KLi$_2$(OH)$_3$ (P2$_1$/m), (100)-oriented surface, top layer H, then O, from the bulk band edges | hybrid DFT (HSE06) | surface ionization energy: 5.71 eV
PbAl$_2$O$_4$ (lead aluminate) (Ama2), (100)-oriented surface, top layer PbO, then AlO, from the bulk band edges | hybrid DFT (HSE06) | surface ionization energy: 7.07 eV
Al$_2$BiAsO$_6$ (P$\bar{1}$, No. 2), (001) surface plane | DFT (r2SCAN) | surface ionization energy: 5.12 eV
α-copper(II) pyrophosphate, (10-1)-oriented surface, top layer O, then O (out of CuO), O (out of PO), P (out of PO), Cu (out of CuO) and O, from the bulk band edges | hybrid DFT (HSE06) | surface ionization energy: 9.46 eV
LuCuO2 (P63/mmc), (10-10) surface, ending in CuO2 over 2 Lu, from the bulk band edges | hybrid DFT (HSE06) | surface ionization energy: 5.83 eV
ScCuO$_2$, film, in (11-20) orientation,, about 10 Å thick, with yttrium in place of the outermost scandium | optPBE-vdW | ionization energy: 3.59 eV
Sc$_2$O$_2$Te (I4/mmm), (103)-oriented surface, top layer O, then Sc$_2$Te, from the bulk band edges | hybrid DFT (HSE06) | surface ionization energy: 4.50 eV
Ba2SiTe2Se2 (P21/m), (011) surface, ending in BaTe over Se, from the bulk band edges | r2SCAN+rVV10 | surface ionization energy: 4.51 eV
bilayer lanthanum nickelate-2222 (Cmcm), (511)-oriented surface, top layer 5 O, then La$_6$Ni$_4$O$_4$, from the bulk band edges | DFT (r2SCAN) | surface ionization energy: 5.00 eV
BiMgVO5 (P21/c), (10-2) surface, ending in half a plane of O over half a plane of O and Mg, from the bulk band edges | hybrid DFT (HSE06) | surface ionization energy: 8.24 eV
GdMoO$_4$ (I4$_1$/amd), (100)-oriented surface, top layer O, then GdMoO$_2$, from the bulk band edges | r2SCAN+U | surface ionization energy: 4.85 eV
BaZnO$_2$ (barium zincate) (P3$_1$21), (10-10)-oriented surface, top layer Ba, then O, from the bulk band edges | hybrid DFT (HSE06) | surface ionization energy: 3.95 eV
Zn3GeAs2S2 (P-4m2), (114) surface | DFT (r2SCAN) | surface ionization energy: 5.48 eV
CdSe (cadmium selenide) (P6$_3$mc), (10-10)-oriented surface, top layer half a plane of Cd$_2$Se$_2$, then CdSe, from the bulk band edges | r2SCAN+rVV10 | surface ionization energy: 6.10 eV; vs experiment: CdSe (wurtzite, P63mc): surface ionisation energy = 6.62 eV (photothreshold)
ScNbO$_4$ (scandium niobate) (C2/m), (100)-oriented surface, film thickness 12.3 Å | HSE12s | surface ionization energy: 8.85 eV
PdGeS$_3$ (Cmc2$_1$), two-dimensional crystal, 3 layers thick | HLE16 (remark: doubtful: the cell may not be fully relaxed) | surface ionization energy: 7.24 eV